| Formula | Functional | Interfacial energy [J m-2] |
|---|---|---|
| Si(110) covered by Ti5Si3, with segregated Te | r2SCAN | 0.68 |
| PdCu on diamond(001) | r2SCAN | 4.14 |